Simulation summary

crystal, space group, theory, result
NaGaTeS, I2_12_12_1, r2SCAN+rVV10, cell volume (16 atoms) 426.9 Å³
rubidium vanadium bromide (Rb3VBr6), P2_1/c, r2SCAN+U+rVV10, unit cell volume 700.6 Å³; number of formula units Z 2
Mo2Pt2Se5Te3, P3m1, r2SCAN+rVV10, volume of the unit cell 280.0 Å³; number of atoms in the cell 12
tantalum niobium vanadium carbide (TaNb4VC3), P3m1, PET-OMat-S (machine-learned potential), volume of the conventional unit cell (9 atoms) 123.3 Å³
Pd3Cu3Sn2 intermetallic, P-6m2, PBEsol, unit cell volume (8 atoms) 119.1 Å³
Ra2FeGeO6, Pmc21, r2SCAN+U, cell volume (20 atoms) 331.6 Å³; volume per atom 16.58 Å³
KSrGdWO6, F-43m, r²SCAN, unit cell volume 580.8 Å³; number of formula units Z 4
PbSi3C4, Cm, PET-MAD-S 1.6 (machine-learned potential), cell volume 195.3 Å³; number of formula units Z 2
lanthanum magnesium silicide (LaMgSi), I4_1md, PBE, volume of the conventional unit cell 309.8 Å³; number of formula units Z 4
Ba2TlPCl2, P-6m2, SevenNet-l3i5 (machine-learned potential), cell volume V 220.9 Å³; number of atoms in the cell 6
sodium iridium oxide (Na9Ir8O24), R-3, r²SCAN, "unit cell volume (hexagonal axes, 123 atoms) 1525 Å³; volume per atom 12.40 Å³"
Ca2Pd7 intermetallic, R-3m, r²SCAN, "cell volume (hexagonal axes, 54 atoms) 980.6 Å³"
manganese beryllium silicide (Mn2BeSi3), P4mm, r²SCAN, unit cell volume (Z = 1) 63.18 Å³
SnSi2Ge3, I-4m2, r²SCAN, conventional cell volume 282.8 Å³; number of formula units Z 2
yttrium gallium garnet (Y3Ga5O12), -, r²SCAN, unit cell volume (Z = 8) 1853 Å³
Ag2Cd2GaAlTe3Se3, P1, r²SCAN, unit cell volume 347.6 Å³; number of formula units Z 1; volume per atom 28.97 Å³
tungsten fluoride (WF3), C2/m, r2SCAN+rVV10, conventional cell volume 185.3 Å³; number of formula units Z 4
Sr18NiTi6Ge2O36, Fmmm, r²SCAN, cell volume 3367 Å³; number of atoms in the cell 252; volume per atom 13.36 Å³
CoNiGeSi, Pmm2, SCAN, conventional cell volume (4 atoms) 47.00 Å³
Hg2SSe, Pmc2_1, PBEsol, unit cell volume 217.3 Å³; number of formula units Z 2; volume per atom 27.16 Å³
TaRu3H, Pm-3m, r²SCAN, volume of the unit cell 60.10 Å³; number of formula units Z 1; volume per atom 12.02 Å³
LiInS2, Pna21, r²SCAN, volume of the conventional unit cell 366.9 Å³; number of atoms in the cell 16
Ca3Fe2Zr2SiO12, I41/acd, r2SCAN+U, conventional cell volume (Z = 8) 2013 Å³; volume per atom 12.58 Å³
indium niobium iodide (InNbI3), P-1, r2SCAN+rVV10, unit cell volume (Z = 4) 660.6 Å³
α-PbO2, Pbcn, r²SCAN, unit cell volume (Z = 4) 165.3 Å³; volume per atom 13.78 Å³
CsSr7Cu4(AsO4)7(SO4), Pm, r2SCAN+U, unit-cell volume (52 atoms) 823.7 Å³; volume per atom 15.84 Å³
rubidium indium tin chloride (RbInSnCl6), P312, r2SCAN+rVV10, cell volume 292.0 Å³; number of formula units Z 1
barium tin arsenide (Ba2SnAs2), Cmc2_1, PET-MAD-S 1.6 (machine-learned potential), unit-cell volume (Z = 4) 666.0 Å³
Mn3Ni4Cu2Al3 intermetallic, Immm, r²SCAN, unit cell volume 294.5 Å³; number of atoms in the cell 24
HgSO4, Pmn2_1, r²SCAN, unit cell volume 154.1 Å³; number of atoms in the cell 12
gaspéite (NiCO3), -, PBEsol, "unit cell volume (hexagonal axes, Z = 6) 262.4 Å³"
Ni2CuAl2 intermetallic, P3m1, optB88-vdW, volume of the unit cell 67.87 Å³; number of formula units Z 1; volume per atom 13.57 Å³